Calculated properties

Ag2Hg3Se4 (space group P-43m, No. 215); r2SCAN+rVV10; ρ 7.86 g cm⁻³; formation energy ΔE_cp relative to the most competing phases 88 meV per atom; atomization energy per atom 2.27 eV per atom; density of states at the Fermi level 0.01 per eV per atom
CrPt4Cu3 (space group I4/mmm, No. 139); MACE-MPA-0 (machine-learned potential); ΔH_f -0.20 eV per atom
TaGe2 (space group P6222), at 5 GPa; DFT-r2SCAN; softest optical mode frequency at q = 0 (negative if unstable) 75.50 cm-1
GdCo9Si4 (space group I4/mcm, No. 140); DFT-r2SCAN; ΔH_f -0.39 eV per atom